Computed values

Within r2SCAN, quasi-harmonic to first order, at constant pressure, with the electrons' part, if any, AlB2-type ScB₂ is found to have a r2SCAN-calculated heat capacity Cp at 300 K of 49.5 J/(mol K).

Within r2SCAN, quasi-harmonic to first order, at constant pressure, with the electrons' part, if any, Li₄Nd₃Ge₄ (Immm) is found to have a r2SCAN-calculated heat capacity Cp at 300 K of 253 J/(mol K).

Zr4GaC2 (Cmcm) was studied in r2SCAN, quasi-harmonic to first order, at constant pressure, with the electrons' part, if any, where its r2SCAN-calculated heat capacity Cp at 300 K equals 152.6 J/(mol K).

Within r2SCAN, quasi-harmonic to first order, at constant pressure, with the electrons' part, if any, Ta₅N₆ (P6₃/mcm) is found to have a r2SCAN-calculated heat capacity Cp at 300 K of 208 J/(mol K).

Sc₄AlN₃ (P6₃/mmc) was studied in r2SCAN, quasi-harmonic to first order, at constant pressure, with the electrons' part, if any, where its r2SCAN-calculated heat capacity Cp at 300 K equals 161.6 J/(mol K).

rhombohedral YOF (R-3m) was studied in r2SCAN, quasi-harmonic to first order, at constant pressure, with the electrons' part, if any, where its r2SCAN-calculated heat capacity Cp at 300 K equals 63.3 J/(mol K).

Mg4ZrN4 (P-1) was studied in r2SCAN, quasi-harmonic to first order, at constant pressure, with the electrons' part, if any, where its r2SCAN-calculated heat capacity Cp at 300 K equals 171.9 J/(mol K).

SrAu2F8 (I422) was studied in r2SCAN, quasi-harmonic to first order, at constant pressure, with the electrons' part, if any, where its r2SCAN-calculated heat capacity Cp at 300 K equals 236 J/(mol K).

HfNi₃Ge₂ (C2/m) was studied in r2SCAN, quasi-harmonic to first order, at constant pressure, with the electrons' part, if any, where its r2SCAN-calculated heat capacity Cp at 300 K equals 144.0 J/(mol K).

MnGeO₄ (Pmn2₁) was studied in r2SCAN, quasi-harmonic to first order, at constant pressure, with the electrons' part, if any, where its r2SCAN-calculated heat capacity Cp at 300 K equals 103.8 J/(mol K).

Within r2SCAN, quasi-harmonic to first order, at constant pressure, with the electrons' part, if any, Eu₃SnO (Pm3̄m) is found to have a r2SCAN-calculated heat capacity Cp at 300 K of 123.5 J/(mol K).

A15 Mo₃Ge was studied in r2SCAN, quasi-harmonic to first order, at constant pressure, with the electrons' part, if any, where its r2SCAN-calculated heat capacity Cp at 300 K equals 94.8 J/(mol K).